First-principles data

At the r2SCAN+rVV10 level, C15H19ClN2OS [P-1, triclinic] shows a m_e* (DOS) of 3.9 mₑ, an effective conduction band density of states (300 K) of 1.9e+20 cm⁻³, a ΔE to next CB of 0.05 eV, a hole density-of-states effective mass of 15 mₑ, a valence band effective density of states N_v at 300 K of 1.5e+21 cm⁻³ and a valence-band separation E_v1 − E_v2 of 0.05 eV.

At the DFT-r2SCAN level, LiLa5Si4ON10 [P1] shows a G of 77.2 GPa, an E-modulus of 196 GPa, a Poisson's ratio of 0.27, a mass density of 5.60 g cm⁻³, a bulk modulus under hydrostatic loading of 141 GPa and an A_U of 0.29.

At the DFT-r2SCAN level, CaN [C2/m, monoclinic] shows an effective electron mass at 7° to the c direction of 0.83 mₑ, an electron effective mass along b of 1.4 mₑ and an electron effective mass at 7° from the normal to the bc plane of 4.8 mₑ.

At the r2SCAN with HSE06 band edges level, a vanadium-on-Cu antisite in sulvanite (Cu3VS4) shows a number of unpaired electrons in the +1 charge state of 3, a number of unpaired electrons in the 0 charge state of 2 and a number of unpaired electrons in the -1 charge state of 1.

At the DFT-r2SCAN level, the (010) surface of Ag2PS3 [P21/c, monoclinic] shows an E_vac − E_VBM of 5.67 eV.

According to DFT-r2SCAN, Sr2Au6ZnGe [C2/m, monoclinic] has an ε″ (interband, 0.5 eV) of 77, an ε″ (interband, 0.75 eV) of 52, an ε″ (interband, 1 eV) of 41, an ε″ (interband, 1.25 eV) of 33, an ε″ (interband, 1.5 eV) of 24 and an ε″ (interband, 2 eV) of 13.

According to r2SCAN+rVV10, C26H30N8O6S2 [P-1, triclinic] has a computed bandgap of 2.04 eV.

According to r2SCAN+rVV10, MnNb2S6 [C2/m, monoclinic] has an electron band mass of 0.25 mₑ.

According to DFT-HSE06, Sr-site Ca in Sr2Pd4In3Ga [P-4m2, tetragonal] (1/8 substitution) (remark: doubtful: it includes the strain energy of another functional's geometry) has an energy of substitution of 0.14 eV.

At the DFT-HSE06 level, Ta8Ru3Zn [P4/mmm, tetragonal] (under 12 GPa pressure) shows a D(E) averaged from about 0.4 eV below to about 0.4 eV above E_F of 0.532 states/eV per atom.

According to DFT-r2SCAN, the 119Sn Mössbauer spectrum of Ag12ZnSn3 [P4/mmm] has a mean isomer shift δ with respect to CaSnO3 or SnO2 of 2.13 mm/s.

At the HSE06 with spin–orbit coupling level, InGaAsP [R3m] shows an intrinsic a-axis thermopower at 300 K of -425 uV/K, an intrinsic a-axis thermopower at 600 K of -269 uV/K, an intrinsic a-axis thermopower at 900 K of -192 uV/K, a thermoelectric power of the undoped crystal parallel to the c axis at 300 K of -937 uV/K, a thermoelectric power of the undoped crystal parallel to the c axis at 600 K of -478 uV/K and a thermoelectric power of the undoped crystal parallel to the c axis at 900 K of -315 uV/K.